PBEsol, with HSE06's band energies run on Cd₂PrNaS₄ [No. 164], carriers: electrons finished: relative contribution of acoustic phonons to the resistivity for conduction electrons, to the nearest 5 per cent = 0.00 %, conduction-band density-of-states mass from the HSE06 band structure = 0.22 m_e
PBEsol, with HSE06's band energies run on 2H-tungsten(IV) selenide finished: relative contribution of acoustic phonons to the resistivity for conduction electrons, to the nearest 5 per cent = 25 %, electron transport relaxation time τe = 58 fs, electron mobility μe along the most favorable axis, from full electron–phonon matrix elements = 210 cm²/(V s), thermopower magnitude at an electron density of 10¹⁸ cm⁻³ from the same model = 490 μV/K, conduction-band density-of-states mass from the HSE06 band structure = 1.64 m_e, μe ⊥ c (tetragonal, trigonal or hexagonal) = 200 cm²/(V s)
PBEsol, with HSE06's band energies run on luzonite Ga3AlAs4 [P-43m] finished: relative contribution of acoustic phonons to the resistivity for conduction electrons, to the nearest 5 per cent = 10 %, electron transport relaxation time τe = 320 fs, electron mobility μe along the most favorable axis, from full electron–phonon matrix elements = 5600 cm²/(V s), thermopower magnitude at an electron density of 10¹⁸ cm⁻³ from the same model = 160 μV/K, conduction-band density-of-states mass from the HSE06 band structure = 0.09 m_e, electron mobility weighted by the density-of-states effective mass to the power 3/2 = 160 cm²/(V s)